Formula  Symmetry  Case  Functional  Result
Ge1 Ni2 Sc1  P63/mmc  -  r²SCAN  line resistivity at 8 nm linewidth and 300 K (square cross-section, r2SCAN with any spin-orbit coupling correction) 20.2 micro-ohm cm; τ_Drude (300 K, r2SCAN, SOC-corrected where applicable) 14.9 fs; electrical resistivity due to phonon scattering at 77 K in the Ziman approximation, using r2SCAN with any correction for spin-orbit interaction 2.08 micro-ohm cm; plasma frequency (r2SCAN, with any SOC correction) 4.66 eV; r2SCAN phonon-limited temperature coefficient of resistivity α at 300 K with any correction for spin-orbit coupling 0.370 % per K; ratio of worst-direction to best-direction resistivity in r2SCAN, after any SOC correction 3.50
K2 S6 Sc2 U1  C2/m  -  r2SCAN+rVV10  atomization energy per atom 5.13 eV atom⁻¹; calculated density 3.50 g cm⁻³; E_form (SOC) -1.978 eV atom⁻¹
Cs1 Hf6 S32 Sc13  P2/m  -  r2SCAN+rVV10  compression modulus 23 GPa
In3 Ir1 Ti12  P4/mmm  -  r²SCAN  local magnetic moment on Ir -0.13 Bohr magnetons
Ir1 Mo2 Rh1 (011) surface  Pmm2  Mo termination above Ir  r²SCAN  work function Φ 4.44 eV
P1 Pd5 Ti1  P4/mmm  -  r²SCAN  Fermi-level DOS projected onto Ti 3d orbitals (per eV per Ti atom) 1.07; Fermi-level DOS projected onto Pd 4d orbitals (per eV per Pd atom) 0.25; Fermi-level DOS projected onto P 3p orbitals (per eV per P atom) 0.44
Ca2Hf3S8  C2/m  -  r²SCAN  isochoric specific heat capacity (298 K) 0.339 kJ/(kg K)
ZrSi2-type LuGe2  -  -  r²SCAN  lightness (L*) 78; a* 4; CIELAB b* 4; C* value in CIELAB color space 6